DFT results

compound & space group & method & result \\
\hline
CuPtSbS2 & P3m1 & HSE06+D3 & magnetic moment 0.00 μB per formula unit \\
hexagonal GaNbO2 & P63/mmc, No. 194 & r²SCAN & total spin moment 0.00 μB/formula unit \\